First-principles data

V6CoNi (Pm-3) was studied in r²SCAN, Reuss's bound at 300 K, where its Reuss bulk modulus at 300 K by r2SCAN equals 214.5 GPa.